Calculated properties

## rock-salt SnSe [Fm-3m]
DFT-PBE results
volume of the conventional unit cell (Z = 4): 221.6 Å³

## Ca2CdS4Zn [P4/mmm, #123]
DFT-PBE results
unit-cell volume: 170.6 Å³
number of formula units Z: 1

## CaSnTe2 [Cmcm]
r2SCAN+rVV10 results
unit cell volume (16 atoms): 516.6 Å³

## MoO3Sr [C2/m, #12]
DFT-PBEsol results
unit cell volume (20 atoms): 246.5 Å³

## Al2Cr4O9 [P321, #150]
DFT-HSE06 results
cell volume V: 276.9 Å³
number of formula units Z: 2
volume per atom: 9.230 Å³

## Ga2N4SnZn [Pmn2_1, #31]
r2SCAN+rVV10 results
volume of the unit cell (16 atoms): 196.5 Å³
volume per atom: 12.28 Å³

## Sc6Cu2Al [Immm]
r2SCAN+rVV10 results
unit cell volume: 733.0 Å³
number of atoms in the cell: 36

## AlCo2Ni [P4/mmm, #123]
DFT-PBEsol results
unit-cell volume: 43.88 Å³
number of formula units Z: 1
volume per atom: 10.97 Å³